DFT results

AlSiP (P3m1) / PET-OMAD-S (machine-learned potential) / volume of the conventional unit cell (Z = 2) 122.5 Å³
Ti8Hg (I4/mmm) / HSE12s / unit cell volume 315.0 Å³ / number of atoms in the cell 18
calcium azide (Fddd) / r2SCAN / unit cell volume 736.4 Å³ / number of formula units Z 8 / volume per atom 13.15 Å³
Na2BeGeSe2S2 (C2) / PET-MAD-S 1.6 (machine-learned potential) / volume of the conventional unit cell (Z = 2) 357.8 Å³
ScTi6Sn6 (P6/mmm) / SevenNet-0 (machine-learned potential) / unit cell volume (Z = 1) 271.6 Å³
YHfGe (P4/nmm) / PBEsol / cell volume 132.7 Å³ / number of atoms in the cell 6 / volume per atom 22.11 Å³
YCuMoWO8 (P1) / r2SCAN / unit cell volume (Z = 1) 153.2 Å³ / volume per atom 12.77 Å³
Sb7Br3 (C2/m) / PBE+D3(BJ) / unit-cell volume 600.8 Å³ / number of formula units Z 2
KLiAuAs (R3m) / PBEsol / conventional cell volume (hexagonal axes, Z = 3) 300.0 Å³
scandium(III) selenide (Fddd) / r2SCAN / conventional cell volume 1946 Å³ / number of atoms in the cell 80
WC-type tantalum mononitride / r2SCAN / unit-cell volume (Z = 1) 21.54 Å³
ZnGeN2 (P3m1) / PET-MAD-S 1.6+D3(BJ) (machine-learned potential) / unit cell volume 45.60 Å³ / number of atoms in the cell 4
GaSc3N4 (P-43m) / PBEsol / cell volume 108.2 Å³ / number of formula units Z 1
YAgO2 (R-3m) / r2SCAN / volume of the unit cell (hexagonal axes) 170.8 Å³ / number of atoms in the cell 12 / volume per atom 14.23 Å³
Sc4CoCu2Ga (R-3m) / r2SCAN / conventional cell volume (hexagonal axes) 404.2 Å³ / number of formula units Z 3 / volume per atom 16.84 Å³
BaCdHf2Se6 (P-31m) / r2SCAN+rVV10 / volume of the unit cell 294.7 Å³ / number of atoms in the cell 10
MoCr3O8 (Cmmm) / PBE / unit cell volume 245.7 Å³ / number of atoms in the cell 24
TaCoCuAl (F-43m) / r2SCAN / unit-cell volume 212.6 Å³ / number of atoms in the cell 16
HfTaNiSi3 (Amm2) / HSE12s / volume of the unit cell (Z = 2) 182.2 Å³ / volume per atom 15.19 Å³
Ba3In2Sn4 (C2/m) / r2SCAN / unit cell volume 622.3 Å³ / number of atoms in the cell 18 / volume per atom 34.57 Å³
rock-salt chromium monotelluride / PET-OMat-S (machine-learned potential) / cell volume 188.0 Å³ / number of formula units Z 4
Cu2STe (R3m) / PET-MAD-S 1.6 (machine-learned potential) / unit cell volume (hexagonal axes) 496.2 Å³ / number of formula units Z 6 / volume per atom 20.68 Å³
RbPt2Se3 (R-3m) / HSEsol / unit cell volume (hexagonal axes, 36 atoms) 951.1 Å³
TiNb2Mo3Co7 (R3m) / PBE (remark: doubtful) / conventional cell volume (hexagonal axes) 510.2 Å³ / number of atoms in the cell 39